{"compound": "SrIr2Sn2", "space_group": "I4/mmm", "method": "r2SCAN", "interband ε2 (0.5 eV)": 14, "interband ε2 (0.75 eV)": 21, "interband ε2 (1 eV)": 20, "interband ε2 (1.25 eV)": 20, "interband ε2 (1.5 eV)": 21, "interband ε2 (2 eV)": 14}
{"compound": "tetragonal Au1 In2 Ir2 La5", "space_group": "P4/mbm, tetragonal", "method": "r2SCAN", "interband ε2 (0.5 eV)": 91, "interband ε2 (0.75 eV)": 51, "interband ε2 (1 eV)": 40, "interband ε2 (1.25 eV)": 28, "interband ε2 (1.5 eV)": 26, "interband ε2 (2 eV)": 16}
{"compound": "Ti2IrPt", "space_group": "P4/mmm", "method": "r2SCAN", "interband ε2 (0.5 eV)": 33, "interband ε2 (0.75 eV)": 16, "interband ε2 (1 eV)": 21, "interband ε2 (1.25 eV)": 17, "interband ε2 (1.5 eV)": 23, "interband ε2 (2 eV)": 32}
{"compound": "orthorhombic Ge2 Ni5 Sc1", "space_group": "Immm, orthorhombic", "method": "r2SCAN", "interband ε2 (0.5 eV)": 76, "interband ε2 (0.75 eV)": 54, "interband ε2 (1 eV)": 46, "interband ε2 (1.25 eV)": 42, "interband ε2 (1.5 eV)": 33, "interband ε2 (2 eV)": 16}
{"compound": "tetragonal Mg14 Sc1 Zn1", "space_group": "P4/mmm, tetragonal", "method": "r2SCAN", "interband ε2 (0.5 eV)": 209, "interband ε2 (0.75 eV)": 116, "interband ε2 (1 eV)": 71, "interband ε2 (1.25 eV)": 48, "interband ε2 (1.5 eV)": 31, "interband ε2 (2 eV)": 14}
{"compound": "tetragonal Ba2 Pt4 Sn3 Y1", "space_group": "P-4m2, tetragonal", "method": "r2SCAN", "interband ε2 (3 eV)": 9.0, "interband ε2 (5 eV)": 6.2}
{"compound": "trigonal Au4 Ba3 Ca2 Zn2", "space_group": "P-3m1, trigonal", "method": "r2SCAN", "interband ε2 (3 eV)": 2.7, "interband ε2 (5 eV)": 5.9}
{"compound": "orthorhombic As2 Hf7 Sb2", "space_group": "Imm2, orthorhombic", "method": "r2SCAN", "interband ε2 (0.5 eV)": 50, "interband ε2 (0.75 eV)": 38, "interband ε2 (1 eV)": 24, "interband ε2 (1.25 eV)": 22, "interband ε2 (1.5 eV)": 23, "interband ε2 (2 eV)": 19}
{"compound": "orthorhombic Au1 Cu1 La2", "space_group": "Pmn2_1, orthorhombic", "method": "r2SCAN", "interband ε2 (0.5 eV)": 72, "interband ε2 (0.75 eV)": 61, "interband ε2 (1 eV)": 48, "interband ε2 (1.25 eV)": 38, "interband ε2 (1.5 eV)": 25, "interband ε2 (2 eV)": 13}
{"compound": "tetragonal Ga7 La2 Mg1", "space_group": "P-4m2, tetragonal", "method": "r2SCAN", "interband ε2 (3 eV)": 19, "interband ε2 (5 eV)": 7.3}
{"compound": "orthorhombic Ag3 Mg1 Y4", "space_group": "Pmmm, orthorhombic", "method": "r2SCAN", "interband ε2 (3 eV)": 7.3, "interband ε2 (5 eV)": 4.8}
{"compound": "orthorhombic Ge1 Zn1 Zr1", "space_group": "Pnma, orthorhombic", "method": "r2SCAN", "interband ε2 (3 eV)": 17, "interband ε2 (5 eV)": 14}
{"compound": "rhombohedral In2 Mg2 Pd3", "space_group": "R-3m, rhombohedral", "method": "r2SCAN", "interband ε2 (0.5 eV)": 74, "interband ε2 (0.75 eV)": 54, "interband ε2 (1 eV)": 27, "interband ε2 (1.25 eV)": 24, "interband ε2 (1.5 eV)": 19, "interband ε2 (2 eV)": 8.9}
{"compound": "tetragonal Cr6 Fe1 Mn1", "space_group": "P4/mmm, tetragonal", "method": "r2SCAN", "interband ε2 (3 eV)": 24, "interband ε2 (5 eV)": 12}
{"compound": "rhombohedral Bi1 Mg3 Pd4", "space_group": "R-3m, rhombohedral", "method": "r2SCAN", "interband ε2 (0.5 eV)": 73, "interband ε2 (0.75 eV)": 46, "interband ε2 (1 eV)": 37, "interband ε2 (1.25 eV)": 27, "interband ε2 (1.5 eV)": 22, "interband ε2 (2 eV)": 10}
{"compound": "trigonal C2 In2 Nb3 Zr1", "space_group": "P3m1, trigonal", "method": "r2SCAN", "interband ε2 (3 eV)": 18, "interband ε2 (5 eV)": 14}
{"compound": "cubic Ge6 Mg4 Rh7", "space_group": "Im-3m, cubic", "method": "r2SCAN", "interband ε2 (0.5 eV)": 78, "interband ε2 (0.75 eV)": 35, "interband ε2 (1 eV)": 19, "interband ε2 (1.25 eV)": 21, "interband ε2 (1.5 eV)": 23, "interband ε2 (2 eV)": 23}
{"compound": "tetragonal Fe2 Ir1 Pt1", "space_group": "I4/mmm, tetragonal", "method": "r2SCAN", "interband ε2 (3 eV)": 23, "interband ε2 (5 eV)": 7.2}
{"compound": "tetragonal Al1 Ni1 Ta4", "space_group": "P4/mcc, tetragonal", "method": "r2SCAN", "interband ε2 (0.5 eV)": 66, "interband ε2 (0.75 eV)": 43, "interband ε2 (1 eV)": 43, "interband ε2 (1.25 eV)": 38, "interband ε2 (1.5 eV)": 29, "interband ε2 (2 eV)": 25}
{"compound": "cubic In1 O1 Pr3", "space_group": "Pm-3m, cubic", "method": "r2SCAN", "interband ε2 (0.5 eV)": 15, "interband ε2 (0.75 eV)": 22, "interband ε2 (1 eV)": 22, "interband ε2 (1.25 eV)": 22, "interband ε2 (1.5 eV)": 18, "interband ε2 (2 eV)": 26}
{"compound": "tetragonal As1 Ba1 Sc1", "space_group": "P4/nmm, tetragonal", "method": "r²SCAN+rVV10", "interband ε2 (3 eV)": 5.7, "interband ε2 (5 eV)": 7.4}
{"compound": "monoclinic Au4 Ba3 Ga2", "space_group": "C2/m, monoclinic", "method": "r2SCAN", "interband ε2 (3 eV)": 3.8, "interband ε2 (5 eV)": 6.6}
{"compound": "orthorhombic Ir1 Pt1 Si2", "space_group": "Pmc2_1, orthorhombic", "method": "r2SCAN", "interband ε2 (0.5 eV)": 4.8, "interband ε2 (0.75 eV)": 6.7, "interband ε2 (1 eV)": 7.5, "interband ε2 (1.25 eV)": 8.2, "interband ε2 (1.5 eV)": 9.1, "interband ε2 (2 eV)": 11}
{"compound": "tetragonal Co1 Pt2 Rh1", "space_group": "P4mm, tetragonal", "method": "r2SCAN", "interband ε2 (3 eV)": 13, "interband ε2 (5 eV)": 5.2}
{"compound": "hexagonal Ga2 Hf1 Pd4 Sc1", "space_group": "P-6m2, hexagonal", "method": "r2SCAN", "interband ε2 (3 eV)": 15, "interband ε2 (5 eV)": 8.6}
{"compound": "Pd4SbAs", "space_group": "Cmc21", "method": "r2SCAN", "interband ε2 (3 eV)": 10, "interband ε2 (5 eV)": 6.9}
{"compound": "TiAl3-type TaNi3", "method": "r2SCAN", "interband ε2 (0.5 eV)": 1.4, "interband ε2 (0.75 eV)": 14, "interband ε2 (1 eV)": 21, "interband ε2 (1.25 eV)": 22, "interband ε2 (1.5 eV)": 26, "interband ε2 (2 eV)": 28}
{"compound": "cubic Ag1 Ga1 Mg1 Y1", "space_group": "F-43m, cubic", "method": "r2SCAN", "interband ε2 (0.5 eV)": 12, "interband ε2 (0.75 eV)": 13, "interband ε2 (1 eV)": 22, "interband ε2 (1.25 eV)": 28, "interband ε2 (1.5 eV)": 24, "interband ε2 (2 eV)": 17}
{"compound": "cubic Mg3 Sc1", "space_group": "Fm-3m, cubic", "method": "r2SCAN", "interband ε2 (0.5 eV)": 13, "interband ε2 (0.75 eV)": 28, "interband ε2 (1 eV)": 58, "interband ε2 (1.25 eV)": 34, "interband ε2 (1.5 eV)": 24, "interband ε2 (2 eV)": 16}
{"compound": "tetragonal As1 P2 Y3", "space_group": "I4/mmm, tetragonal", "method": "r2SCAN", "interband ε2 (0.5 eV)": 0.77, "interband ε2 (0.75 eV)": 0.65, "interband ε2 (1 eV)": 6.7, "interband ε2 (1.25 eV)": 10, "interband ε2 (1.5 eV)": 11, "interband ε2 (2 eV)": 10}
{"compound": "SrScIn", "space_group": "P63/mmc", "method": "r2SCAN", "interband ε2 (3 eV)": 13, "interband ε2 (5 eV)": 7.6}
{"compound": "rhombohedral Au4 Sc2 Sn1 Zn1", "space_group": "R-3m, rhombohedral", "method": "r2SCAN", "interband ε2 (0.5 eV)": 70, "interband ε2 (0.75 eV)": 53, "interband ε2 (1 eV)": 44, "interband ε2 (1.25 eV)": 35, "interband ε2 (1.5 eV)": 28, "interband ε2 (2 eV)": 16}